- Ca3La3As2PS3 (space group Cm, no. 8): DFT-PBEsol unit-cell volume (Z = 2) 613.4 Å³
- SrVMnP2 (space group I-4m2, no. 119): DFT-PBEsol (remark: doubtful) unit-cell volume 173.7 Å³, number of atoms in the cell 10, volume per atom 17.37 Å³
- InGaN2 (space group P3m1, no. 156): DFT-PBEsol unit-cell volume (4 atoms) 54.28 Å³, volume per atom 13.57 Å³
- zircon-type LuPO4 (space group I41/amd): DFT-HSE06 unit-cell volume (Z = 4) 277.4 Å³
- Pb2SeTe (space group R-3m, no. 166): PET-MAD-S 1.6 (machine-learned potential) unit-cell volume (hexagonal axes, 12 atoms) 388.6 Å³
- CdGeO3 (space group R-3c, no. 167): DFT-r2SCAN unit-cell volume (hexagonal axes, Z = 6) 309.0 Å³
- CaS2O7 (space group P2_1, no. 4): DFT-PBE unit-cell volume (20 atoms) 353.2 Å³, volume per atom 17.66 Å³
- CuCa2GaSe4 (space group I-42m, no. 121): DFT-r2SCAN unit-cell volume (16 atoms) 449.9 Å³